Compound  Symmetry  Theory  Result
Hg4Ga2Te6IBr  P1, no. 1  r2SCAN+rVV10  conventional cell volume 470.7 Å³; number of formula units Z 1
Sn3HfS3Se5  P3m1, no. 156  rev-vdW-DF2  unit cell volume (12 atoms) 297.6 Å³
NbB3  R-3m, no. 166  DFT-PBEsol  volume of the unit cell (hexagonal axes, Z = 6) 212.9 Å³
Ru3Zn  Pmmm, no. 47  rev-vdW-DF2  volume of the unit cell 54.37 Å³; number of formula units Z 1
Zr2Ta4Al7  R-3m, no. 166  DFT-r2SCAN  unit cell volume (hexagonal axes, Z = 3) 661.0 Å³
BiCdO2I  P4mm  r2SCAN+D4  unit cell volume (Z = 1) 114.4 Å³
Fe8GaN4  I4/m, no. 87  DFT-PBEsol  conventional cell volume 240.8 Å³; number of formula units Z 2
Ba4PtAg2  C2/m, no. 12  DFT-r2SCAN  conventional cell volume 560.3 Å³; number of formula units Z 2
Hf2Ti3Mo3N8  Pm, no. 6  SevenNet-l3i5 (machine-learned potential)  cell volume V (16 atoms) 172.6 Å³
InGa2AlAs4  Amm2  SCAN+rVV10  conventional cell volume (16 atoms) 382.7 Å³; volume per atom 23.92 Å³
Ta4NbW3C4  Pm, no. 6  MACE-MPA-0 (machine-learned potential)  unit cell volume (12 atoms) 159.5 Å³
TiSnPtSe6  Cm, no. 8  r2SCAN+D3(BJ)  cell volume 417.4 Å³; number of atoms in the cell 18